First-principles data

Within r2SCAN meta-GGA, Hf$_{5}$Ga$_{3}$S (P6$_{3}$/mcm, no. 193) is found to have a theoretical band gap with SOC of 0.00 eV.